Q: What does r²SCAN give for Al3Cu2In (P-4m2)?
A: The worst-axis ρ0λ is 11.4 ×10⁻¹⁶ Ω m².

Task: estimate the r²SCAN result for V5Ni4P4 (I4/m).
Answer: worst-axis ρ0λ 19.8 ×10⁻¹⁶ Ω m²